First-principles data

When Cu1 Mg1 S2 in P4̄m2 is calculated with PBE, the unit cell volume is 82.20 Å³, the number of formula units Z is 1 and the volume per atom is 20.55 Å³.
We ran PBEsol on cobaltite (CoAsS) and found that its volume of the conventional unit cell is 167.1 Å³, its number of atoms in the cell is 12 and its volume per atom is 13.92 Å³.
We ran r2SCAN+rVV10 on LiTlBa2Mg4W2O8(PO4)4 in C2/m and found that its unit cell volume (Z = 2) is 1019 Å³ and its volume per atom is 13.41 Å³.
When Lu1 Ni1 Pt1 Si2 in I4mm is calculated with revPBE, the unit cell volume (10 atoms) is 162.8 Å³ and the volume per atom is 16.28 Å³.
When BaAg2Se2 in I4/mmm is calculated with SevenNet-0 (machine-learned potential), the cell volume V is 254.5 Å³ and the number of formula units Z is 2.
When CuPt-ordered GaAlAs₂ in R3m is calculated with PBE+D3(BJ), the cell volume V (hexagonal axes) is 277.9 Å³ and the number of formula units Z is 3.
We ran r2SCANh on Ba7CaCu16O16 in I-42m and found that its unit cell volume (80 atoms) is 1279 Å³.
When IrPt8 in I4/mmm is calculated with MACE-MPA-0 (machine-learned potential), the unit cell volume is 279.5 Å³, the number of atoms in the cell is 18 and the volume per atom is 15.53 Å³.
When Al7 Au2 Sc3 in R3̄m is calculated with r2SCAN, the unit cell volume (hexagonal axes, Z = 3) is 639.0 Å³.
We ran PBEsol on Ag1 Bi1 F6 Rb2 in Fm3̄m and found that its volume of the conventional unit cell (40 atoms) is 786.1 Å³ and its volume per atom is 19.65 Å³.
When BiSb3 in Fm-3m is calculated with PBEsol, the cell volume V is 433.8 Å³ and the number of atoms in the cell is 16.
When orthorhombic CV₂ is calculated with SevenNet-l3i5 (machine-learned potential), the unit cell volume (Z = 4) is 131.6 Å³.
We ran SevenNet-0 (machine-learned potential) on RuTlF6 in R-3m and found that its cell volume V (hexagonal axes, 24 atoms) is 403.6 Å³.
When CsKAgSbCl6 in F-43m is calculated with PBE, the unit cell volume is 1247 Å³ and the number of formula units Z is 4.
We ran PET-OMAD-S (machine-learned potential) on ZnN2H4Se in P21 and found that its unit cell volume (Z = 2) is 174.3 Å³ and its volume per atom is 10.90 Å³.
We ran MACE-MPA-0 (machine-learned potential) on Bi6 O12 W1 in R3̄ and found that its conventional cell volume (hexagonal axes) is 904.0 Å³ and its number of formula units Z is 3.
We ran r2SCAN on Ca1 La2 Zn1 in P4/mmm and found that its volume of the unit cell is 135.6 Å³ and its number of formula units Z is 1.
We ran r2SCAN on Li5 Lu1 Nd4 S8 Se2 in R3̄m and found that its cell volume (hexagonal axes) is 1333 Å³ and its number of atoms in the cell is 60.
When hcp Zn in P6₃/mmc is calculated with PBEsol, the volume of the conventional unit cell is 28.11 Å³ and the number of atoms in the cell is 2.
We ran r2SCAN on Fr1 Sc1 Te2 in P6₃/mmc and found that its volume of the conventional unit cell is 296.4 Å³ and its number of atoms in the cell is 8.
When Ba1 O6 Pb1 Ru2 in P4₂/mcm is calculated with PBEsol, the volume of the unit cell (20 atoms) is 247.2 Å³.
When Mg3 O7 Zn4 in Imm2 is calculated with rigid-ion Morse (force field), the volume of the unit cell (28 atoms) is 331.9 Å³ and the volume per atom is 11.85 Å³.
We ran PBEsol on MnO2 in Pnnm and found that its unit cell volume is 54.18 Å³ and its number of formula units Z is 2.
We ran PET-OMAD-S+D3(BJ) (machine-learned potential) on C4H3Cl2NS in P21/c and found that its unit cell volume is 594.7 Å³ and its number of formula units Z is 4.
When Au6 Cu1 in I4/mmm is calculated with r2SCAN (remark: doubtful: the cells may differ in a second way, such as a distortion that only some of them made, so their differences needn't come from the stated change), the conventional cell volume (Z = 2) is 233.6 Å³.
When Hf2TcOs in Fm-3m is calculated with PBEsol, the unit cell volume (Z = 4) is 267.8 Å³.
We ran PET-OMat-S (machine-learned potential) on ZrTi2ZnIn2 in I4/mmm and found that its cell volume V (Z = 4) is 457.3 Å³.
We ran r2SCAN+U on F3 Fe1 Na4 O2 in R3̄m and found that its cell volume (hexagonal axes, Z = 3) is 338.4 Å³.
We ran r2SCAN on BaS9 in C2 and found that its unit cell volume (20 atoms) is 596.2 Å³ and its volume per atom is 29.81 Å³.
When Al1 As6 Ga3 In2 in P31m is calculated with SevenNet-l3i5+D3(BJ) (machine-learned potential), the unit cell volume is 296.8 Å³, the number of atoms in the cell is 12 and the volume per atom is 24.74 Å³.
We ran PBEsol on SnSi5 in Pm and found that its volume of the unit cell is 265.5 Å³, its number of atoms in the cell is 12 and its volume per atom is 22.13 Å³.
When Al1 K1 O4 Si1 in I4̄ is calculated with r2SCAN, the cell volume V is 215.5 Å³ and the number of formula units Z is 2.